According to DFT (r2SCAN), beta-BeI<sub>2</sub> has a volume of the conventional unit cell (96 atoms) of 3425 Å³.
According to DFT (r2SCAN), Be2GeO4 (R-3) has a conventional cell volume (hexagonal axes) of 1188 Å³ and a number of formula units Z of 18.
At the rigid-ion Morse (force field) level, Ge3SiO8 (Cmmm) shows a cell volume of 219.4 Å³ and a number of formula units Z of 2.
According to DFT (r2SCAN), ZnPaSbO<sub>6</sub> (P312) has a volume of the conventional unit cell (Z = 1) of 112.4 Å³ and a volume per atom of 12.49 Å³.
At the SCAN+rVV10 level, YNaSn<sub>2</sub>S<sub>4</sub> (P2/m) shows a unit cell volume (Z = 1) of 186.8 Å³.
According to r2SCAN+rVV10, Ca<sub>4</sub>BiBr<sub>5</sub> (Cmmm) has a unit cell volume (20 atoms) of 657.4 Å³ and a volume per atom of 32.87 Å³.
According to r2SCAN+rVV10, NaSc4Se5 (I4/m) has a conventional cell volume (Z = 2) of 413.2 Å³.
According to EAM (force field), CuAl<sub>4</sub> (I4/mmm) has a cell volume V (10 atoms) of 157.5 Å³ and a volume per atom of 15.75 Å³.
According to HSE06+D3, Li<sub>2</sub>Ge<sub>2</sub>Te<sub>3</sub> (R-3m) has a volume of the conventional unit cell (hexagonal axes, Z = 3) of 490.8 Å³.
At the DFT-PBEsol level, bcc Ni shows a unit cell volume (2 atoms) of 20.97 Å³ and a volume per atom of 10.48 Å³.
At the SevenNet-0+D3(BJ) (machine-learned potential) level, ZnTe (F-43m) shows a unit-cell volume (8 atoms) of 225.7 Å³.
According to DFT (r2SCAN), ordered Ta<sub>3</sub>W<sub>1.5</sub>Mo<sub>0.5</sub> (P2<sub>1</sub>/m) has a volume of the unit cell (20 atoms) of 340.0 Å³ and a volume per atom of 17.00 Å³.
At the DFT-PBEsol level, NaLiInGaS<sub>4</sub> (C2) shows a unit cell volume of 372.6 Å³ and a number of atoms in the cell of 16.
According to r2SCAN+rVV10, CuMgCrTe<sub>3</sub> (P6<sub>3</sub>mc) has a cell volume V of 291.6 Å³ and a number of atoms in the cell of 12.
At the r2SCAN+U level, Al<sub>2</sub>CrO<sub>5</sub> (Cmcm) shows a conventional cell volume of 315.2 Å³, a number of atoms in the cell of 32 and a volume per atom of 9.850 Å³.
At the hybrid DFT (HSE06) level, CuBeGe<sub>2</sub>SiAs<sub>5</sub> (P1) shows a unit cell volume (10 atoms) of 206.6 Å³.